Simulation summary

Ho$_2$ReC$_2$ [Pnma]
functional: r²SCAN
remark: 4f levels left out
energy above hull: 0.0 meV/atom
states at Fermi level: 0.37 per eV per atom
unenhanced Sommerfeld coefficient: 4.30 mJ/(mol K²)
density: 11.06 g/cm³
formation energy with spin-orbit coupling: -0.576 eV/atom